Computed values

compound & space group & system & lab value & theory & remark & result \\
\hline
β-cristobalite SiO$_2$ & No. 122 & +1% [110] uniaxial strain & unstrained SiO2 (quartz, P3121): refractive index = 1.553 (at 589.3 nm, 293 K); unstrained SiO2 (α-quartz, P3121): exciton binding energy = 0.6 eV (single crystal, approximate, absorption edge minus first exciton peak) & HSE06+BSE & - & binding energy of the lowest direct exciton 1.318 eV; refractive index at 589 nm with excitons 1.532 \\
Co2 Si2 Sm1 & No. 139 & - & - & r2SCAN & - & density 7.23 g/cm³; energy above competing phases -82 meV/atom; states at Fermi level 0.46 per eV per atom \\
Nb2 Si1 Te4 & No. 14 & - & - & r²SCAN+rVV10 shifted to the HSE06 gap & - & refractive index at long wavelengths 4.10; electronic permittivity 16.8; refractive index at 589 nm 4.31; birefringence at long wavelengths 1.084; birefringence at 589 nm 0.798; onset of direct absorption at 1 per μm 0.64 eV \\
Ca2 Ge2 In1 Li1 & No. 62 & - & - & r2SCAN & - & distance to the next valence band 0.15 eV \\
N6 Sc2 Ta1 Ti3 & No. 12 & - & - & r2SCAN & - & states at Fermi level with spin-orbit coupling 0.31 per eV per atom; cohesive energy with spin-orbit coupling 6.75 eV/atom \\
Bi2 Pb2 Po2 S3 & No. 164 & P$_{\mathrm{Po}}$ center, 1-in-8 replacement & - & vdW-DF-cx & doubtful: it includes the strain energy of another functional's geometry & substitution energy 1.21 eV \\
Si3 Y1 & No. 139 & Ca$_{\mathrm{Y}}$ center (17-fold site), 1-in-8 replacement & - & PBEsol & - & density of states within about 0.4 eV of the Fermi level 0.356 states/eV per atom \\
Hf6NbRh5 & Immm & - & - & r2SCAN & - & plasma frequency 3.72 eV; rms Fermi velocity 3.66 ×10⁵ m/s; resistivity times mean free path 14.1 ×10⁻¹⁶ Ω m²; lowest plasma frequency 3.23 eV; highest plasma frequency 4.37 eV; resistivity times mean free path along best axis 11.2 ×10⁻¹⁶ Ω m² \\
Ta4NbCr & P4/mmm & - & - & r2SCAN & - & mean Bader basin volume (Ta) 17.8 Å³; mean Bader basin volume (Nb) 16.7 Å³; mean Bader basin volume (Cr) 13.9 Å³ \\
C1 N4 Si2 & No. 41 & N$_{\mathrm{i}}$ center & - & r²SCAN with HSE06 band edges & - & unpaired electrons (charge +1) 0.00; unpaired electrons (charge 0) 1; unpaired electrons (charge -1) 0.00; unpaired electrons (charge -2) 1; unpaired electrons (charge -3) 0.00 \\
Cd1 O6 Pt1 Rh2 & No. 65 & neutral Pt$_{\mathrm{Rh}}$ center, calculated in a cell of 30 atoms & - & OFR2 & - & density of states within about 0.4 eV of the Fermi level 0.567 states/eV per atom \\
Au1 Ba1 La1 & No. 63 & - & - & r2SCAN & - & nearest neighbours (La–Au) 3.07 Å; nearest neighbours (Ba–Au) 3.53 Å \\
Co1 Cu2 N1 Pd1 & No. 123 & (001) biaxial strain, ε = -3% & - & SCAN+rVV10 & - & magnetic moment 0.34 μB per atom \\
Ni6 Ti5 Zn1 & No. 71 & - & - & r2SCAN & - & mean interband ε2 from 800 to 2500 nm 38 \\
La6 O12 Zr1 & No. 148 & - & - & r2SCAN & has imaginary modes; may be too low, without LO-TO splitting & highest phonon frequency 610 cm-1 \\
Ca1 O24 P6 Zr4 & No. 148 & - & - & r2SCAN & - & bulk modulus 93 GPa \\
SrRu2Se6 & P-31m & - & - & PET-OMAD-S (machine-learned potential) & - & shear modulus (Hill average) 31.04 GPa; Young's modulus (Hill average) 82.25 GPa; elastic constant C11 132.8 GPa; elastic constant C12 88.46 GPa; elastic constant C13 45.92 GPa; elastic constant C33 101.0 GPa \\
Ga1 Sb1 & - & (V$_{\mathrm{Sb}}$–H$_{\mathrm{i}}$) defect complex & - & HSE06 & v_Sb–H_i(-1) can rearrange into a lower defect; v_Sb–H_i can rearrange into a lower defect & net spin moment (charge -1) 1 μB \\
Al1 Pt8 & No. 139 & - & - & r2SCAN & - & volume 15.0 Å³ per atom \\
Cl4 Mn1 Ni1 & No. 10 & - & - & r²SCAN+U+rVV10 shifted to the HSE06 gap & - & onset of direct absorption at 1 per μm 3.89 eV; theoretical onset above band gap 0.29 eV; onset of direct absorption at 10 per μm 5.08 eV; direct absorption at 589 nm 0.00 per μm; efficiency of an ideal solar cell 0.5 μm thick by direct absorption 0.2 % \\
Fm-3m Pt(100) on P42/n Hf3Ge(100) & - & - & - & r²SCAN+rVV10 & - & work of separation 5.79 J/m²; shortest distance across 2.50 Å; contact potential 2.16 eV \\
Al3 O14 Si2 Sr3 V1 & No. 150 & - & - & HSE06 & - & theoretical band gap 3.47 eV \\
Sc(SeO3)Br & Pnma & - & - & r2SCAN & - & energy above hull 0.0 meV/atom; cohesive energy 4.73 eV/atom; density 4.09 g/cm³ \\
N1 Pb2 Sc4 & No. 139 & - & - & r2SCAN & - & resistivity times mean free path along worst axis 34.1 ×10⁻¹⁶ Ω m²; spin polarisation of current 26 % \\